DFT results

* monoclinic KLa₂NbO₆ in No. 12, at T = 600 K: r²SCAN lattice thermal conductivity 2.2 W/(m K), isotopically pure lattice thermal conductivity 2.2 W/(m K), lattice thermal conductivity in 100 nm grains 1.9 W/(m K), lattice thermal diffusivity 0.89 mm²/s, isochoric heat capacity 2.48 MJ/(m³ K), heat capacity weighted anharmonic linewidth percent of frequency 5.3